First-principles data

[r²SCAN] IrAsP (P21/c): hole effective mass in the Fröhlich model = 0.39 m_0, electron effective mass in the Fröhlich model = 1.1 m_0